Calculated properties

crystal, symmetry, method, result
hexagonal CdPbSe2, No. 187, rVV10, unit cell volume (Z = 2) 282.9 Å³
tetragonal LiGaSe2, No. 115, r²SCAN+D4, unit cell volume 90.78 Å³; number of formula units Z 1